Simulation summary

Calculations on orthorhombic WMoRuCo5 [Amm2, no. 38] with GGA-PBEsol yield a theoretical band-gap energy of 0.00 eV.
Calculations on CaMg2OsH8 [P-3m1] with HSE yield a theoretical band-gap energy of 4.07 eV.
With HSE06 with spin-orbit coupling, we obtain for Cu2MgTiTe4 [P-42m] a theoretical band-gap energy of 1.70 eV.
Calculations on trigonal CsRh(SO4)2 [P-3, no. 147] with r²SCAN yield a theoretical band-gap energy of 2.35 eV.
With HSE, we obtain for trigonal Cu6Hf2ZrAs6 [P-31m, no. 162] a theoretical band-gap energy of 0.00 eV.
Calculations on rhombohedral TiSn3S7Se [R3m, no. 160] (-1% uniaxial strain along [0001]) with MVS yield a theoretical band-gap energy of 1.04 eV.
With HSE, we obtain for tetragonal ordered CdTe0.25S0.75 [I-42m, no. 121] a theoretical band-gap energy of 1.78 eV.
Calculations on rhombohedral ordered MgSe0.5Te0.5 [R3m, no. 160] (-3.6% biaxial strain in the (0001) plane) with vdW-DF-cx yield a theoretical band-gap energy of 1.67 eV.
With HSE, we obtain for RbTlB2Br8 [R-3] a theoretical band-gap energy of 5.54 eV.
Calculations on monoclinic NaLiPaS3 [P21/m, no. 11] with HSE yield a theoretical band-gap energy of 2.08 eV.
With GGA-PBEsol, we obtain for GaIn4AsBi4 [R3m] a theoretical band-gap energy of 0.00 eV.
Calculations on MoSi2-type Au2Al (-1% biaxial strain in the (001) plane) with HSE yield a theoretical band-gap energy of 0.00 eV. In experiments on unstrained Au2Al (phase not stated), the band gap is 0 eV (metallic, no gap).